Simulation summary

crystal; space group; method; result; experiment
C16H13BrN2O2; P-1; r²SCAN+rVV10; "E_hull 231 meV/atom; E_coh 5.14 eV/atom; calculated density 1.69 g cm⁻³"; -
UAcS4; C2/c; r²SCAN+rVV10; "E_hull 122 meV/atom; E_coh 5.60 eV/atom; calculated density 6.23 g cm⁻³; formation energy per atom including spin-orbit coupling -1.918 eV/atom"; -
Sr2BrClF2; P4mm; r2SCAN meta-GGA; "E_hull 6 meV/atom; E_coh 4.82 eV/atom; calculated density 4.34 g cm⁻³"; -
Nb3Br8; R-3m; r²SCAN+rVV10; "E_hull 0.0 meV/atom; E_coh 4.05 eV/atom; calculated density 5.38 g cm⁻³"; density = 5.404 g/cm³ (β, X-ray density)
Fr3SbH2; P-1; r²SCAN+rVV10; "E_hull 7 meV/atom; calculated density 5.65 g cm⁻³; formation energy per atom including spin-orbit coupling -0.339 eV/atom"; -
KBS4O14; Cc; r2SCAN meta-GGA; "E_hull 0.0 meV/atom; E_coh 4.47 eV/atom; calculated density 2.29 g cm⁻³"; -
MnPbKBr5; C2/c; r²SCAN+U+rVV10; "E_hull 74 meV/atom; calculated density 4.08 g cm⁻³; formation energy per atom including spin-orbit coupling -1.270 eV/atom"; -
BiCaO3; P2_1/c; r2SCAN meta-GGA; "E_hull 20 meV/atom; E_coh 4.57 eV/atom; calculated density 6.87 g cm⁻³; formation energy per atom including spin-orbit coupling -1.899 eV/atom"; -
Au2F5; P-1; r2SCAN meta-GGA; "E_hull 21 meV/atom; E_coh 2.70 eV/atom; calculated density 7.64 g cm⁻³; formation energy per atom including spin-orbit coupling -1.110 eV/atom"; -
UCe3Rb4S8; R-3m; r²SCAN+rVV10; "E_hull 0.0 meV/atom; E_coh 4.97 eV/atom; calculated density 4.43 g cm⁻³; formation energy per atom including spin-orbit coupling -2.025 eV/atom"; -
Sc2Rb3Br9; P6_3/mmc; r²SCAN+rVV10; "E_hull 0.0 meV/atom; E_coh 3.75 eV/atom; calculated density 3.88 g cm⁻³"; -
MnBiCa2O6; Cmc2_1; r²SCAN+U; "E_hull 44 meV/atom; calculated density 5.04 g cm⁻³; formation energy per atom including spin-orbit coupling -2.246 eV/atom"; -
Bi3PbO7; C222_1; r2SCAN meta-GGA; "E_hull 61 meV/atom; E_coh 3.79 eV/atom; calculated density 9.34 g cm⁻³; formation energy per atom including spin-orbit coupling -0.946 eV/atom"; -
PbSc2Se4O12; P1; r2SCAN meta-GGA; "E_hull 0.0 meV/atom; E_coh 4.63 eV/atom; calculated density 4.57 g cm⁻³; formation energy per atom including spin-orbit coupling -1.712 eV/atom"; -
PtBa4O; C2/c; r²SCAN+rVV10; "E_hull 115 meV/atom; E_coh 4.16 eV/atom; calculated density 5.15 g cm⁻³; formation energy per atom including spin-orbit coupling -1.161 eV/atom"; -
Pd5Ni3; Cmmm; r2SCAN meta-GGA; "E_hull 50 meV/atom; E_coh 4.28 eV/atom; calculated density 10.91 g cm⁻³"; -